| formula | symmetry | functional | result |
|---|---|---|---|
| hexagonal Y$_{10}$RuIn$_3$ | P6$_3$/mmc, No. 194 | r2SCAN meta-GGA | plasma frequency 1.37 eV; rms Fermi velocity 1.59 ×10⁵ m/s; resistivity times mean free path 46.8 ×10⁻¹⁶ Ω m²; lowest plasma frequency 1.06 eV; highest plasma frequency 1.50 eV; resistivity times mean free path along best axis 39.1 ×10⁻¹⁶ Ω m² |
| hexagonal Zr$_3$NiPdAuZn$_3$ | P$\bar{6}$, No. 174 | r2SCAN meta-GGA | plasma frequency 3.11 eV; rms Fermi velocity 3.09 ×10⁵ m/s; resistivity times mean free path 16.9 ×10⁻¹⁶ Ω m²; lowest plasma frequency 2.12 eV; highest plasma frequency 4.47 eV; resistivity times mean free path along best axis 8.61 ×10⁻¹⁶ Ω m² |
| triclinic U$_4$RuPt | P1, No. 1 | r2SCAN meta-GGA | plasma frequency 1.58 eV; rms Fermi velocity 1.14 ×10⁵ m/s; resistivity times mean free path 24.5 ×10⁻¹⁶ Ω m²; lowest plasma frequency 1.29 eV; highest plasma frequency 1.85 eV; resistivity times mean free path along best axis 19.1 ×10⁻¹⁶ Ω m² |
| cubic MgNi$_4$Sn | F$\bar{4}$3m, No. 216 | r2SCAN meta-GGA | plasma frequency 4.23 eV; rms Fermi velocity 2.95 ×10⁵ m/s; resistivity times mean free path 8.51 ×10⁻¹⁶ Ω m² |
| tetragonal Zr$_3$Zn$_2$Al | P4/mmm, No. 123 | r2SCAN meta-GGA | plasma frequency 3.59 eV; rms Fermi velocity 3.77 ×10⁵ m/s; resistivity times mean free path 15.6 ×10⁻¹⁶ Ω m²; lowest plasma frequency 2.94 eV; highest plasma frequency 3.88 eV; resistivity times mean free path along best axis 12.6 ×10⁻¹⁶ Ω m² |
| tetragonal Sc$_4$In | I4/m, No. 87 | r2SCAN meta-GGA | plasma frequency 2.20 eV; rms Fermi velocity 2.47 ×10⁵ m/s; resistivity times mean free path 26.5 ×10⁻¹⁶ Ω m²; lowest plasma frequency 2.17 eV; highest plasma frequency 2.25 eV; resistivity times mean free path along best axis 26.3 ×10⁻¹⁶ Ω m² |
| SrLa2Rh | P63/mmc | r2SCAN meta-GGA | plasma frequency 2.35 eV; rms Fermi velocity 3.37 ×10⁵ m/s; resistivity times mean free path 31.5 ×10⁻¹⁶ Ω m²; lowest plasma frequency 2.22 eV; highest plasma frequency 2.41 eV; resistivity times mean free path along best axis 30.6 ×10⁻¹⁶ Ω m² |
| orthorhombic CuPtO$_2$ | Pmmm, No. 47 | r2SCAN+U | plasma frequency 3.64 eV; rms Fermi velocity 4.23 ×10⁵ m/s; resistivity times mean free path 17.7 ×10⁻¹⁶ Ω m²; lowest plasma frequency 1.52 eV; highest plasma frequency 5.59 eV; resistivity times mean free path along best axis 9.32 ×10⁻¹⁶ Ω m² |
| MgHf2Co2Ir2Al | P-4m2 | r2SCAN meta-GGA | plasma frequency 3.89 eV; rms Fermi velocity 5.79 ×10⁵ m/s; resistivity times mean free path 20.1 ×10⁻¹⁶ Ω m²; lowest plasma frequency 3.88 eV; highest plasma frequency 3.90 eV; resistivity times mean free path along best axis 19.8 ×10⁻¹⁶ Ω m² |
| orthorhombic ZrCuSn | Pnma, No. 62 | r2SCAN meta-GGA | plasma frequency 3.17 eV; rms Fermi velocity 4.33 ×10⁵ m/s; resistivity times mean free path 22.4 ×10⁻¹⁶ Ω m²; lowest plasma frequency 2.55 eV; highest plasma frequency 3.98 eV; resistivity times mean free path along best axis 15.2 ×10⁻¹⁶ Ω m² |
| tetragonal TiTaNi$_{14}$ | P4/mmm, No. 123 | r2SCAN meta-GGA | plasma frequency 2.81 eV; rms Fermi velocity 2.18 ×10⁵ m/s; resistivity times mean free path 18.7 ×10⁻¹⁶ Ω m²; lowest plasma frequency 2.25 eV; highest plasma frequency 3.06 eV; resistivity times mean free path along best axis 17.2 ×10⁻¹⁶ Ω m² |
| tetragonal La$_2$CoRhN | P4/mmm, No. 123 | r2SCAN meta-GGA | plasma frequency 2.82 eV; rms Fermi velocity 4.13 ×10⁵ m/s; resistivity times mean free path 27.0 ×10⁻¹⁶ Ω m²; lowest plasma frequency 2.03 eV; highest plasma frequency 3.95 eV; resistivity times mean free path along best axis 14.9 ×10⁻¹⁶ Ω m² |